DFT results

C4H9B5La2O15 (No. 9) / r2SCAN+rVV10 / elastic stiffness constant C11 70.9 GPa / elastic stiffness constant C12 31.8 GPa / elastic stiffness constant C13 30.7 GPa / elastic stiffness constant C22 73.4 GPa / elastic stiffness constant C23 29.4 GPa / elastic stiffness constant C33 151 GPa
Ag3In(AsO4)2 (C2/m) / r2SCAN + SOC (remark: The undoped crystal's own electrons and holes change the coefficient by 10 μV/K or more up to 10¹⁸ per cm³ at 600 K and up to 10¹⁹ at 900 K, and the second set's often at heavier doping and lower temperature too. Those values, of which some even have their sign reversed, hang on the gap, and on giving electrons and holes the same relaxation time. r2SCAN usually makes a gap too narrow. HSE06 gives these bands a gap of 2.00 eV) / relaxation-time-normalized electrical conductivity of the undoped crystal along its most conductive axis at 600 K 0.0051 ×10¹⁸ per Ω m s / relaxation-time-normalized electrical conductivity of the undoped crystal along its most conductive axis at 900 K 0.12 ×10¹⁸ per Ω m s / undoped conductivity-to-relaxation-time ratio in the second most conductive principal direction at 600 K 0.0046 ×10¹⁸ per Ω m s / undoped conductivity-to-relaxation-time ratio in the second most conductive principal direction at 900 K 0.11 ×10¹⁸ per Ω m s / undoped σ/τ along the least conducting axis at 600 K 0.0042 ×10¹⁸ per Ω m s / undoped σ/τ along the least conducting axis at 900 K 0.099 ×10¹⁸ per Ω m s
VNi14Ga (No. 123) / r2SCAN + SOC / magnetocrystalline anisotropy constant 0.33 MJ/m³ / MCA energy 0.027 meV per magnetic atom / magnetic anisotropy field HK 1.9 T / hardness parameter κ 1.45 / BH_max limit 39 kJ/m³ / spin-only magnetisation 0.44 T
Na8AmSi6O18 (No. 166) / r2SCAN / magnitude of the spin contribution to the americium magnetic moment in the presence of SOC 4.42 μB / total spin moment (SOC included) 4.86 μB per formula unit